Compound & Space group & Case & Theory & Result & experiment \\
\hline
PdCu$_{5}$Au$_{6}$ & Immm & - & r²SCAN & heat of formation -0.07 eV/atom & - \\
Y$_{5}$IrPd$_{4}$ & P4/mmm & Ir-193 Moessbauer spectrometry & r²SCAN & Ir IS vs. Ir metal 1.67 mm/s & - \\
Li2B4O7 & I41cd & - & LDA & static dielectric constant κ 6.8 & static permittivity 9.5 (single crystal, for (110)-<001> SAW cut) \\
C8H20AuF6N4P & C2/m & - & r2SCAN+rVV10 & principal EFG component V$_{zz}$ at the P site -0.27 ×10²¹ V/m²; (V$_{xx}$ − V$_{yy}$)/V$_{zz}$ at the P site 0.36 & - \\
R-3c Al2O3(11-23) on I4/mmm Ba4As2O(001) & - & - & r2SCAN+rVV10 with HSE06 band edges & valence band lineup (Al$_{2}$O$_{3}$ measured from Ba$_{4}$As$_{2}$O) -3.96 eV; conduction band lineup (Al$_{2}$O$_{3}$ measured from Ba$_{4}$As$_{2}$O) 3.11 eV & - \\
La$_{6}$SbP$_{2}$S$_{3}$ & C2/m & - & r2SCAN+rVV10 & DOS at the Fermi level (SOC included) 0.37 per eV per atom & - \\
ZrPtPdZn & Imm2 & at the lattice parameters of ZrPtNiZn & GGA-PBEsol & lowest Γ-point phonon frequency excluding acoustic modes (imaginary reported as negative) 111.3 cm⁻¹ & - \\
HfVAs & Pnma & - & r²SCAN & occupation n_5d per Hf atom 3.3; normalized first moment of the occupied Hf 5d projected density of states about E$_{F}$ -2.93 eV; occupation n_3d per V atom 4.0; normalized first moment of the occupied V 3d projected density of states about E$_{F}$ -1.93 eV; occupation n_4s per As atom 1.4; normalized first moment of the occupied As 4s projected density of states about E$_{F}$ -12.77 eV & - \\
BaCuInSe3 & Cmcm & at 300 K & r2SCAN+rVV10 & median phonon mean free path for heat conduction 7.7 nm; median phonon group velocity (heat-carrying modes) 1.7 km/s; κ-weighted median phonon relaxation time 4.8 ps & - \\
Ta$_{2}$VRu & Fm$\bar{3}$m & - & r²SCAN & DOS at E$_{F}$ 0.47 per eV per atom & - \\
Al$_{2}$CTe & I$\bar{4}$2d & - & r²SCAN & volume 18.7 Å³ per atom & - \\
NbW3Mo2 & Imma & - & r²SCAN & modulus of rigidity (G) 129 GPa; Young's modulus of elasticity 336 GPa & - \\